| Crystal | Space group | Theory | Remark | Result |
|---|---|---|---|---|
| La5CuTi3O15 | P3c1 | r2SCAN+U | the magnetic order is undecided | net magnetic moment 2.00 μB/formula unit |
| tetragonal Sn₁₃Ca₆Te₂₀ | P4/mmm, No. 123 | r2SCAN+rVV10 | - | total magnetic moment per formula unit 0.00 μB |